Calculated properties

LaSrZn₄ (Imm2) by DFT (r2SCAN) → stiffness matrix element C44 16.3 GPa, stiffness matrix element C55 18.5 GPa, stiffness matrix element C66 6.4 GPa
HSTa (P-3m1) by r2SCAN+rVV10 → absorptive part of the interband relative permittivity at 3 eV 9.9, absorptive part of the interband relative permittivity at 5 eV 11
scheelite O₄SrW (I4₁/a), Cl in an interstitial position by r2SCAN, against HSE06's band edges → donor depth below Ec 3.79 eV, deepest defect level measured from the nearest band edge 2.26 eV, acceptor level above the VBM 2.26 eV
CaSi₂Y₂ (P4/mbm) by DFT (r2SCAN) → cell volume per atom 24.2 Å³ per atom